Calculated properties

Compound, Space group, Functional, Energy above hull [meV/atom], Cohesive energy [eV/atom], States at Fermi level [per eV per atom], Unenhanced Sommerfeld coefficient [mJ/(mol K²)], Density [g/cm³]
Zr6As2S, C2/m, r2SCAN, 41, 5.85, 0.71, 15.12, 6.70
TiMn2, P63/mmc, r2SCAN, 0.0, 3.85, 0.56, 3.96, 6.16